CeNi5Sn (P63/mmc) by r2SCAN meta-GGA → average Bader volume of Ce 18.0 Å3, average Bader volume of Ni 12.6 Å3, average Bader volume of Sn 18.1 Å3
Ni2MnSe6 (C2/m) by r²SCAN+rVV10 → average Bader volume of Ni 10.2 Å3, average Bader volume of Mn 10.1 Å3, average Bader volume of Se 24.8 Å3
ordered NiGa0.75Al0.25 (R3) by r2SCAN meta-GGA → average Bader volume of Ni 13.6 Å3, average Bader volume of Ga 12.3 Å3, average Bader volume of Al 6.0 Å3
CoGaRhO4 (P4122) by r²SCAN+U → average Bader volume of Co 11.5 Å3, average Bader volume of Ga 6.9 Å3, average Bader volume of Rh 11.7 Å3, average Bader volume of O 11.3 Å3
TlMnP3O9 (Pnma) by r²SCAN+U → average Bader volume of Tl 30.5 Å3, average Bader volume of Mn 10.0 Å3, average Bader volume of P 3.0 Å3, average Bader volume of O 16.5 Å3
ordered Ta0.25Nb0.75V2 (P3m1) by r2SCAN meta-GGA → average Bader volume of Ta 18.5 Å3, average Bader volume of Nb 17.0 Å3, average Bader volume of V 13.9 Å3
Ba2FeSe3 (Pnma) by r²SCAN+rVV10 → average Bader volume of Ba 27.3 Å3, average Bader volume of Fe 14.6 Å3, average Bader volume of Se 35.8 Å3
Ca4Cu4Si3 (Cmcm) by r2SCAN meta-GGA → average Bader volume of Ca 14.7 Å3, average Bader volume of Cu 18.7 Å3, average Bader volume of Si 27.6 Å3
Rb3Fe2Cl9 (P-3m1) by r²SCAN+U+rVV10 → average Bader volume of Rb 26.2 Å3, average Bader volume of Fe 9.3 Å3, average Bader volume of Cl 28.7 Å3
platinum tetrafluoride (P2/c) by r²SCAN+rVV10 → average Bader volume of Pt 12.6 Å3, average Bader volume of F 13.5 Å3
Zn3MnSe4 (I-42m) by r2SCAN meta-GGA → average Bader volume of Zn 14.7 Å3, average Bader volume of Mn 15.3 Å3, average Bader volume of Se 31.9 Å3
Ca2BiSbO6 (R3) by r2SCAN meta-GGA → average Bader volume of Ca 12.2 Å3, average Bader volume of Bi 18.2 Å3, average Bader volume of Sb 9.4 Å3, average Bader volume of O 15.0 Å3
Ba7Hf(BO3)6 (R-3) by r2SCAN meta-GGA → average Bader volume of Ba 24.3 Å3, average Bader volume of Hf 9.9 Å3, average Bader volume of B 1.7 Å3, average Bader volume of O 16.2 Å3
Nb2Fe3Al (P63/mmc) by r2SCAN meta-GGA → average Bader volume of Nb 15.4 Å3, average Bader volume of Fe 14.8 Å3, average Bader volume of Al 8.1 Å3
Ti3Ni4Ga2 (P-3m1) by r2SCAN meta-GGA → average Bader volume of Ti 10.0 Å3, average Bader volume of Ni 14.2 Å3, average Bader volume of Ga 14.4 Å3
La5Sc4Sn4 (I4/m) by r2SCAN meta-GGA → average Bader volume of La 29.3 Å3, average Bader volume of Sc 17.3 Å3, average Bader volume of Sn 44.1 Å3
Mg2Pd6H (Fm-3m) by r2SCAN meta-GGA → average Bader volume of Mg 5.5 Å3, average Bader volume of Pd 18.4 Å3, average Bader volume of H 2.7 Å3
TlAgFe2I8 (C2/m) by r²SCAN+U+rVV10 → average Bader volume of Tl 34.6 Å3, average Bader volume of Ag 20.4 Å3, average Bader volume of Fe 14.4 Å3, average Bader volume of I 47.6 Å3
Fe5Zn3 (Cmmm) by r2SCAN meta-GGA → average Bader volume of Fe 12.2 Å3, average Bader volume of Zn 12.6 Å3
Cu2Ag3In4 (C2/m) by r2SCAN meta-GGA → average Bader volume of Cu 14.8 Å3, average Bader volume of Ag 19.6 Å3, average Bader volume of In 22.2 Å3
ZrTi2Co (Cmcm) by r2SCAN meta-GGA → average Bader volume of Zr 18.0 Å3, average Bader volume of Ti 13.6 Å3, average Bader volume of Co 21.9 Å3
Hf3NbFe4 (P4/mmm) by r2SCAN meta-GGA → average Bader volume of Hf 13.9 Å3, average Bader volume of Nb 14.7 Å3, average Bader volume of Fe 16.3 Å3
IrInSb (F-43m) by r2SCAN meta-GGA → average Bader volume of Ir 23.6 Å3, average Bader volume of In 18.0 Å3, average Bader volume of Sb 23.0 Å3
Ba2MgPuO6 (Fm-3m) by r²SCAN+U → average Bader volume of Ba 22.4 Å3, average Bader volume of Mg 4.7 Å3, average Bader volume of Pu 13.2 Å3, average Bader volume of O 13.8 Å3